Crystal; Space group; Method; Result
(0 1 1)-oriented BaAl2Te2Se2 surface; #66; the study of adsorption in HSE06+D4 (starting from r²SCAN+rVV10's structures); "energy change on oxygen adsorption using the HSE06 hybrid functional with Grimme's D4 dispersion 0.64 eV; energy change on sulfur adsorption using the HSE06 hybrid functional with Grimme's D4 dispersion -0.33 eV; E_ads(O) − E_ads(S) (HSE06+D4) 0.97 eV"
Zr2Ta4C3P3; #15; r2SCAN; density of states at the Fermi energy 0.23 per eV per atom